First-principles data

crystal  symmetry  functional  result  measured
Bi2CuO4  I4cm  r²SCAN and HSE06  electronic dielectric constant 5.34; ε$_{ionic}$ 6.95; n 2.31; birefringence Δn 0.019; normal-incidence reflectance below the band gap 0.157; electronic dipole polarizability 15.3 Å³ per formula unit  -
ordered Ga$_{0.2}$Al$_{0.8}$Sb  Imm2  HSEsol  electronic dielectric constant 10.55; frequency of the lowest Γ-point optical mode 54 cm⁻¹; highest phonon frequency at Γ with the non-analytical term correction 341 cm⁻¹  -
pyrochlore cadmium osmate  -  HSE  electronic dielectric constant 8.21; n 2.87; birefringence Δn 0.000; normal-incidence reflectance below the band gap 0.233; electronic dipole polarizability 22.3 Å³ per formula unit  -
KScS2  R-3m  r²SCAN  electronic dielectric constant 5.11; ε$_{ionic}$ 7.90; n 2.26; birefringence Δn 0.367; normal-incidence reflectance below the band gap 0.150; electronic dipole polarizability 12.7 Å³ per formula unit  -
barium pentatitanate (BaTi$_5$O$_{11}$)  P2$_1$/c  r²SCAN0  electronic dielectric constant 4.62  -
RbNa3Li12Si4O16  I4/m  r²SCAN  electronic dielectric constant 2.55; ε$_{ionic}$ 5.36; n 1.60; birefringence Δn 0.008; normal-incidence reflectance below the band gap 0.053; electronic dipole polarizability 30.1 Å³ per formula unit  -
BaZnS2  Pnma  HSE  electronic dielectric constant 5.06; n 2.25; birefringence Δn 0.056; normal-incidence reflectance below the band gap 0.148; electronic dipole polarizability 13.4 Å³ per formula unit  -
Na2SO4  Cmcm  r²SCAN  electronic dielectric constant 2.22; n 1.49; birefringence Δn 0.002; normal-incidence reflectance below the band gap 0.039; electronic dipole polarizability 5.95 Å³ per formula unit; maximum polar-mode LO frequency ω$_{LO}$ 1224 cm⁻¹  Na2SO4 (orthorhombic, Fddd): refractive index 1.484; Na2SO4 (thenardite, Fddd): size of the birefringence 0.015 (single crystal, at 589 nm)
Mg2FeRuO6  R3  HSE  electronic dielectric constant 5.92; n 2.43; birefringence Δn 0.001; normal-incidence reflectance below the band gap 0.174; electronic dipole polarizability 15.2 Å³ per formula unit  -
TiSnO$_4$  Cmmm  r²SCAN  electronic dielectric constant 5.24; frequency of the lowest Γ-point optical mode -104 cm⁻¹; highest phonon frequency at Γ with the non-analytical term correction 805 cm⁻¹  -
CuCdVO$_4$  Cmcm  r²SCAN  electronic dielectric constant 5.83; ε$_{ionic}$ 7.49; n 2.41; birefringence Δn 0.538; normal-incidence reflectance below the band gap 0.172; electronic dipole polarizability 12.9 Å³ per formula unit  -
Cs3BiO3  P213  r²SCAN and r²SCAN+rVV10  electronic dielectric constant 3.38; ε$_{ionic}$ 4.92; n 1.84; birefringence Δn 0.000; normal-incidence reflectance below the band gap 0.087; electronic dipole polarizability 20.1 Å³ per formula unit  -
ordered Sr$_{0.75}$Ca$_{0.25}$O  Pm-3m  r²SCAN  electronic dielectric constant 3.53; frequency of the lowest Γ-point optical mode 87 cm⁻¹; highest phonon frequency at Γ with the non-analytical term correction 494 cm⁻¹  -
KHgF$_3$  Pm-3m  HSE  electronic dielectric constant 2.42; n 1.56; birefringence Δn 0.000; normal-incidence reflectance below the band gap 0.047; electronic dipole polarizability 7.07 Å³ per formula unit  -
Ba$_2$TaN$_3$  C2/c  r²SCAN  electronic dielectric constant 5.68; ε$_{ionic}$ 12.9; n 2.38; birefringence Δn 0.060; normal-incidence reflectance below the band gap 0.167; electronic dipole polarizability 17.7 Å³ per formula unit  -
lutetium oxide (Lu$_2$O$_3$)  Ia-3  HSE  electronic dielectric constant 3.61; n 1.90; birefringence Δn 0.000; normal-incidence reflectance below the band gap 0.096; electronic dipole polarizability 7.72 Å³ per formula unit  electronic permittivity 4, refractive index 1.927 (C, at 589 nm)
cubic indium oxide  -  r²SCAN  electronic dielectric constant 4.32; ε$_{ionic}$ 6.22; n 2.08; birefringence Δn 0.000; normal-incidence reflectance below the band gap 0.123; electronic dipole polarizability 8.22 Å³ per formula unit  electronic permittivity 4.6 (bixbyite), refractive index 1.95 (at 1250 nm)
Ca2MgSbAs  Cmc21  r²SCAN and r²SCAN+rVV10  electronic dielectric constant 8.41; ε$_{ionic}$ 6.28; n 2.90; birefringence Δn 0.018; normal-incidence reflectance below the band gap 0.237; electronic dipole polarizability 23.5 Å³ per formula unit  -
Ba$_2$Ca$_2$Bi$_2$Se  I4/mmm  r²SCAN and r²SCAN+rVV10  electronic dielectric constant 9.77; ε$_{ionic}$ 22.7; n 3.13; birefringence Δn 0.205; normal-incidence reflectance below the band gap 0.265; electronic dipole polarizability 47.0 Å³ per formula unit  -
Mn$_3$Fe(PO$_4$)$_4$  Pm  r²SCAN+U and HSE06  electronic dielectric constant 3.56; ε$_{ionic}$ 5.66; n 1.89; birefringence Δn 0.131; normal-incidence reflectance below the band gap 0.094; electronic dipole polarizability 30.3 Å³ per formula unit  -
Sr$_2$YAg$_5$S$_6$  C2/m  r²SCAN  electronic dielectric constant 6.45; ε$_{ionic}$ 8.06; n 2.54; birefringence Δn 0.140; normal-incidence reflectance below the band gap 0.189; electronic dipole polarizability 47.7 Å³ per formula unit  -
Zn$_2$MoO$_4$(TeO$_3$)  P2$_1$  HSE  electronic dielectric constant 3.60; n 1.90; birefringence Δn 0.063; normal-incidence reflectance below the band gap 0.096; electronic dipole polarizability 17.3 Å³ per formula unit  -
LaSeCl  Pnma  HSE  electronic dielectric constant 6.03; n 2.46; birefringence Δn 0.074; normal-incidence reflectance below the band gap 0.177; electronic dipole polarizability 11.2 Å³ per formula unit  -
strontium gallate (SrGa$_2$O$_4$)  P2$_1$/c  r²SCAN  electronic dielectric constant 3.17; ε$_{ionic}$ 6.70; n 1.78; birefringence Δn 0.039; normal-incidence reflectance below the band gap 0.079; electronic dipole polarizability 10.1 Å³ per formula unit  -
CuGa$_5$Te$_8$  C2  r²SCAN and r²SCAN+rVV10  electronic dielectric constant 10.5; ε$_{ionic}$ 2.57; n 3.25; birefringence Δn 0.054; normal-incidence reflectance below the band gap 0.280; electronic dipole polarizability 75.6 Å³ per formula unit  -
tetragonal iron chromite  -  HSE  electronic dielectric constant 4.87; n 2.21; birefringence Δn 0.145; normal-incidence reflectance below the band gap 0.142; electronic dipole polarizability 9.96 Å³ per formula unit  FeCr2O4 (chromite, Fd-3m): refractive index 2.16 (at 589 nm, cubic)
Sr$_3$Te$_2$S  P-3m1  r²SCAN and r²SCAN+rVV10  electronic dielectric constant 5.11; ε$_{ionic}$ 5.50; n 2.26; birefringence Δn 0.013; normal-incidence reflectance below the band gap 0.149; electronic dipole polarizability 27.7 Å³ per formula unit  -
lead chloride iodide (PbICl)  Pnma  r²SCAN and r²SCAN+rVV10  electronic dielectric constant 6.62; ε$_{ionic}$ 61.8; n 2.57; birefringence Δn 0.123; normal-incidence reflectance below the band gap 0.194; electronic dipole polarizability 14.1 Å³ per formula unit  -
Cr$_3$B$_7$O$_{13}$F  F-43c  HSE  electronic dielectric constant 2.95; n 1.72; birefringence Δn 0.000; normal-incidence reflectance below the band gap 0.070; electronic dipole polarizability 20.7 Å³ per formula unit  -
double perovskite Ca$_2$ScNbO$_6$  -  r²SCAN  electronic dielectric constant 4.53; frequency of the lowest Γ-point optical mode 109 cm⁻¹; highest phonon frequency at Γ with the non-analytical term correction 793 cm⁻¹; average frequency ω$_{avg}$ of the polar lattice vibrations 188 cm⁻¹  -
filled skutterudite ThRu$_4$P$_{12}$  -  r²SCAN  electronic dielectric constant 17.7; ε$_{ionic}$ 19.7; n 4.21; birefringence Δn 0.000; normal-incidence reflectance below the band gap 0.379; electronic dipole polarizability 53.3 Å³ per formula unit  -
EuZnSbF  P4/nmm  HSE  electronic dielectric constant 8.52; n 2.92; birefringence Δn 0.737; normal-incidence reflectance below the band gap 0.240; electronic dipole polarizability 14.5 Å³ per formula unit  -